Simulation summary

Crystal & Symmetry & Functional & Remark & Result \\
\hline
hexagonal TaNbN2 & #174 & PET-MAD-S 1.6 (machine-learned potential) & - & unit cell volume 138.1 Å³; number of formula units Z 3 \\
orthorhombic Ba2InSbSe5 & #36 & optB86b-vdW & - & conventional cell volume (Z = 4) 1075 Å³ \\
monoclinic Pt2Ni2SiGe3 & #6 & PET-OMat-S (machine-learned potential) & - & unit cell volume 119.3 Å³; number of formula units Z 1 \\
ZnSiSb2 & P4/mmm & SevenNet-0 (machine-learned potential) & doubtful: it relaxed to a cell whose proportions differ from the given one's by over 8% & volume of the conventional unit cell (Z = 1) 86.92 Å³ \\
PdSb2 & Pnnm & r²SCAN & - & unit cell volume (6 atoms) 143.6 Å³ \\
trigonal Zn2O(CN2) & #156 & r2SCAN+rVV10 & - & volume of the unit cell 71.04 Å³; number of atoms in the cell 6 \\
monoclinic MgSnSi2O6 & #15 & MACE-MPA-0 (machine-learned potential) & - & cell volume 484.5 Å³; number of atoms in the cell 40 \\
monoclinic Y4Th3RuGe2Si10 & #6 & r²SCAN & - & cell volume 408.4 Å³; number of formula units Z 1 \\